Within r2SCAN, KBa3IrO6 (R-3c) is found to have a CBM effective mass of 17.00 mₑ.
K2PtP2 (Cmcm) was studied in r²SCAN+rVV10, where its number of electrons in occupied 3p states per K atom equals 6.0, its K 3p-band center vs. VBM (occupied states) equals -15.37 eV, its number of electrons in occupied 5d states per Pt atom equals 9.0, its Pt 5d-band center vs. VBM (occupied states) equals -3.43 eV, its number of electrons in occupied 3p states per P atom equals 3.9 and its P 3p-band center vs. VBM (occupied states) equals -3.65 eV.
Within r²SCAN+rVV10 with HSE06 band edges, interstitial S in rock-salt SrS (Fm-3m) is found to have a N_unpaired (q = +2) of 0.00, a N_unpaired (q = +1) of 1, a N_unpaired (q = 0) of 0.00 and a N_unpaired (q = -2) of 0.00.
TlAg3ZrSe4 (P-43m) was studied in HSE06, where its calculated smallest direct gap equals 3.09 eV, its calculated band gap with SOC equals 2.46 eV and its calculated min. direct gap (incl. SOC) equals 3.00 eV.
the HoTl(110) [Pm-3m]/zinc telluride (110) [F-43m] contact was studied in r²SCAN+rVV10 with HSE06 band edges (remark: this method failed a lab check: a barrier's change between two metals on one substrate; 4f levels left out), where its electron injection barrier equals 0.917 eV and its hole injection barrier equals 1.12 eV.
Ir-193 Mossbauer data on IrPd2In3 (Cmmm) was studied in r2SCAN, where its Ir isomer shift relative to Ir metal equals -1.27 mm/s.
Within r²SCAN+rVV10 shifted to the HSE06 gap, C20H20N10NiO2S4 (P-1) is found to have a long-wavelength refractive index of 1.93, an ε∞ of 3.74, a real part of the complex refractive index at 589 nm of 2.01, a Δn(λ → ∞) of 0.524, a birefringence at a wavelength of 589 nm of 0.595 and an Abbe no. of 16.
Within r2SCAN, IrNi5 (P-62m) is found to have a density of electronic states g(E) within roughly 0.2 eV on either side of the Fermi level of 1.218 states/eV per atom, a spin polarization near the Fermi level of -73.63 %, a max. atomic spin moment ms of 0.856 Bohr magnetons and an orbital moment m_orb of the most strongly magnetic element of 0.102 Bohr magnetons.